BLYP predicts that CoNiAl2 [P4/mmm] has a total magnetic moment of 0.47 μB per formula unit. r2SCAN meta-GGA predicts that Mg2Mn2Ta2O9 [P-3c1] has a total magnetic moment of 0.00 μB per formula unit. DFT (PBE) gives RbCrBr3 [Pm-3m] a total magnetic moment of 4.0 μB per formula unit. r2SCAN meta-GGA gives Sc2BC2 [I4/mmm] a total magnetic moment of 0.00 μB per formula unit. HSE06 hybrid DFT gives Co5Si [Cmmm] a total magnetic moment of 8.80 μB per formula unit. DFT (PBE) gives Li3SbS4 [P-43m] a total magnetic moment of 0.00 μB per formula unit. r2SCAN+rVV10 predicts that NbGaGe [Cmcm] has a total magnetic moment of 0.00 μB per formula unit. HSE06+D3 gives EuZn2P2 [P-3m1] a total magnetic moment of 7.0 μB per formula unit. HSE06 hybrid DFT predicts that K4CdAs2 [R-3m] has a total magnetic moment of 0.00 μB per formula unit. r2SCAN meta-GGA gives Cr4SnS8 [F-43m] (remark: other calculations of this phase find no net moment) a total magnetic moment of 11.98 μB per formula unit. r2SCAN meta-GGA gives Sc2Au3Ga5 [Ibam] a total magnetic moment of 0.00 μB per formula unit. r2SCAN meta-GGA gives CaPd2Ga2 [Fddd] a total magnetic moment of 0.00 μB per formula unit. r2SCAN meta-GGA predicts that TiTa10Nb3C7 [P3] has a total magnetic moment of 0.00 μB per formula unit. r2SCAN+D4 predicts that H3PO2 [Cmc21] has a total magnetic moment of 0.00 μB per formula unit. r2SCAN meta-GGA gives Mg2PbN [R-3m] a total magnetic moment of 0.00 μB per formula unit. r2SCAN meta-GGA gives Pb2MgWO6 [R3] a total magnetic moment of 0.00 μB per formula unit. r2SCAN+rVV10 predicts that TlFe5Te8 [P2] (remark: the magnetic order is undecided) has a total magnetic moment of 4.91 μB per formula unit. r2SCAN meta-GGA gives La3Al8C8 [P-3m1] a total magnetic moment of 0.00 μB per formula unit. DFT-LDA gives Ni2Ge3O8 [C2/m] (remark: other calculations of this phase find no net moment) a total magnetic moment of 4.00 μB per formula unit. r2SCAN+U gives PbFe3O(PO4)3 [P21/m] a total magnetic moment of 5.0 μB per formula unit. DFT (PBE) gives Gd3GaO6 [Cmc21] a total magnetic moment of 0.00 μB per formula unit. r2SCAN meta-GGA predicts that EuCu2Al2 [I4/mmm] has a total magnetic moment of 0.00 μB per formula unit. r2SCAN meta-GGA predicts that Nb16V15IO80 [Cm] has a total magnetic moment of 0.00 μB per formula unit. r2SCAN meta-GGA gives Ce3NiPt2InSn2 [Amm2] a total magnetic moment of 0.00 μB per formula unit. r2SCAN+rVV10 gives Ge2Se5 [I41cd] a total magnetic moment of 0.00 μB per formula unit. r2SCAN meta-GGA gives Rb2AgVO4 [Cmc21] a total magnetic moment of 0.00 μB per formula unit. optB86b-vdW predicts that ThCl [R-3m] has a total magnetic moment of 0.00 μB per formula unit. r2SCAN+U predicts that Tl3PuBr6 [P21/c] has a total magnetic moment of 5.0 μB per formula unit. r2SCAN+D3 predicts that OsCl3 [P63/mcm] (remark: the magnetic order is undecided) has a total magnetic moment of 0.21 μB per formula unit. r2SCAN meta-GGA predicts that Na3AgPd2Te4 [Cm] has a total magnetic moment of 0.00 μB per formula unit. r2SCAN meta-GGA predicts that Hf2Be17 [R-3m] has a total magnetic moment of 0.00 μB per formula unit. rSCAN predicts that GdCo5 [P6/mmm] (remark: not the ground state) has a total magnetic moment of 14.85 μB per formula unit.